| Formula | Symmetry | Functional | Result |
|---|---|---|---|
| trigonal LaHfPd₂Ga₂ | P3̄m1 | r2SCAN+rVV10 | volume of the unit cell 119.6 Å³; number of atoms in the cell 6 |
| trigonal CdMgTe₂ | P3m1 | GGA-PBE | cell volume V (4 atoms) 141.5 Å³ |
| orthorhombic Cs₂RbNpO₅ | Immm | r²SCAN | conventional cell volume (18 atoms) 387.9 Å³ |
| trigonal Cu₇Si₂ | P3̄m1 | MS2 | conventional cell volume (9 atoms) 104.4 Å³; volume per atom 11.60 Å³ |
| trigonal sodium titanium disulfide (NaTiS₂) | P3̄m1 | revTPSS | volume of the conventional unit cell 71.97 Å³; number of formula units Z 1; volume per atom 17.99 Å³ |
| tetragonal CdIn₂SiN₄ | I4̄2m | DFT-LDA | cell volume 212.6 Å³; number of atoms in the cell 16; volume per atom 13.29 Å³ |
| tetragonal Al₃BiTe₂ | I4/mmm | GGA-PBEsol | unit cell volume 295.3 Å³; number of atoms in the cell 12 |
| rocksalt scandium nitride | Fm3̄m | r²SCAN | conventional cell volume 91.04 Å³; number of formula units Z 4; volume per atom 11.38 Å³ |
| orthorhombic Rh₄Ni | Immm | HSE | unit-cell volume 129.7 Å³; number of atoms in the cell 10 |
| orthorhombic zinc tantalate | - | HSE | conventional cell volume (Z = 4) 409.0 Å³; volume per atom 11.36 Å³ |
| YPd5Sn | P4/mmm | r²SCAN | cell volume 125.9 Å³; number of formula units Z 1 |
| hexagonal GaAlAs₂ | P6₃mc | HSE | unit-cell volume (8 atoms) 183.7 Å³ |
| tetragonal Cd₂BeSiO₄ | I4̄2m | GGA-PBEsol | unit-cell volume 188.2 Å³; number of atoms in the cell 16; volume per atom 11.76 Å³ |
| BaSrTbBiO6 | F-43m | r²SCAN | cell volume V (Z = 4) 631.2 Å³ |
| tetragonal YNi₂Si₂ | I4/mmm | r²SCAN | unit cell volume 147.9 Å³; number of atoms in the cell 10 |
| rhombohedral LaAlGa₂O₆ | R3 | DFT-LDA | cell volume (hexagonal axes, 30 atoms) 318.2 Å³ |
| trigonal MgHg₅Se₄Te₂ | P3m1 | PET-MAD-S 1.6 (machine-learned potential) | unit cell volume 373.8 Å³; number of atoms in the cell 12 |
| cubic BaCu₃S₃ | Pm3̄n | r²SCAN | unit cell volume 270.3 Å³; number of formula units Z 2 |
| orthorhombic ZrOTe | Cmc2₁ | r2SCAN+D3(BJ) | unit cell volume 234.8 Å³; number of formula units Z 4 |
| WC-type vanadium nitride | - | r²SCAN | volume of the unit cell 16.98 Å³; number of atoms in the cell 2; volume per atom 8.490 Å³ |
| La2YCd3 | P-3m1 | PET-MAD-S 1.6 (machine-learned potential) | cell volume V (6 atoms) 172.2 Å³ |
| monoclinic Ta₄Nb₂V | P2₁/m | PET-OMat-S (machine-learned potential) | unit cell volume (Z = 2) 247.1 Å³ |
| tetragonal LuPa₃N₄ | P4/nmm | r²SCAN | unit cell volume (Z = 2) 235.2 Å³ |
| tetragonal LaAu₄Al₃ | P4/mmm | HSE | cell volume (Z = 1) 160.4 Å³ |
| orthorhombic NaAgO₂ | Cmcm | SevenNet-l3i5 (machine-learned potential) | unit cell volume (Z = 4) 254.2 Å³ |
| monoclinic SrSiN₂ | P2₁/c | r²SCAN | volume of the conventional unit cell 220.3 Å³; number of atoms in the cell 16 |
| cubic Mn₄Co₈ZnIn₃ | Pm3̄m | GGA-PBEsol | volume of the unit cell 196.8 Å³; number of formula units Z 1 |
| K2Na2SiO4 | C2/m | WC | unit-cell volume 246.0 Å³; number of formula units Z 2 |
| trigonal AlSiO₃ | P3̄1m | r²SCAN | unit cell volume (Z = 2) 107.4 Å³; volume per atom 10.74 Å³ |
| tetragonal CaSc₂GaC | P4/mmm | r²SCAN | volume of the unit cell 99.75 Å³; number of formula units Z 1 |
| trigonal Hg₃SSeTe | P3m1 | GGA-PBE | volume of the unit cell 188.9 Å³; number of atoms in the cell 6 |
| K2AgAuTe2 | P-6m2 | r²SCAN | unit cell volume 189.6 Å³; number of formula units Z 1 |